compound	space group	functional	result
Ta3V2N5	Amm2, orthorhombic	MACE-MPA-0 (machine-learned potential)	unit-cell volume (Z = 2) 202.5 Å³; volume per atom 10.13 Å³
Ti2VGa	P-6m2, hexagonal	r2SCAN	unit-cell volume (12 atoms) 188.9 Å³
HgZnAsI	Pmma, orthorhombic	HSE06+D3	unit-cell volume (Z = 4) 465.0 Å³
HZO	P2_1, monoclinic	MACE-MPA-0 (machine-learned potential)	unit-cell volume 144.5 Å³; number of atoms in the cell 12
Tl2BiSbSe4	C2/m, monoclinic	PBEsol	unit-cell volume (Z = 2) 450.0 Å³; volume per atom 28.13 Å³
WAs	Pnma, orthorhombic	PBEsol	unit-cell volume (Z = 4) 128.0 Å³; volume per atom 15.99 Å³
CoGa	R-3m, rhombohedral	PBEsol	unit-cell volume (hexagonal axes, 6 atoms) 72.67 Å³; volume per atom 12.11 Å³
CdHg4STe4	Cm, monoclinic	Stillinger-Weber (force field)	unit-cell volume 635.5 Å³; number of atoms in the cell 20; volume per atom 31.78 Å³
Sc7Co2Te2	Imm2	r2SCAN	unit-cell volume 468.8 Å³; number of formula units Z 2
La6SnPbO4	Cmmm, orthorhombic	PBEsol	unit-cell volume 552.8 Å³; number of formula units Z 2; volume per atom 23.03 Å³
Nb2CuGe	P4/mmm, tetragonal	N12	unit-cell volume 61.21 Å³; number of atoms in the cell 4
Ga3PSb2	P3m1	LDA	unit-cell volume (12 atoms) 299.9 Å³
HfSnF8	P2, monoclinic	PBE+D3(BJ)	unit-cell volume 136.7 Å³; number of atoms in the cell 10
SrSnTe2	Cm	LDA	unit-cell volume (Z = 2) 265.5 Å³; volume per atom 33.19 Å³
Zr3Nb2TaGe4	P2/m	r2SCAN	unit-cell volume 179.1 Å³; number of atoms in the cell 10
Li4MgCo3O8	R-3m, rhombohedral	r2SCAN+U	unit-cell volume (hexagonal axes, 48 atoms) 391.7 Å³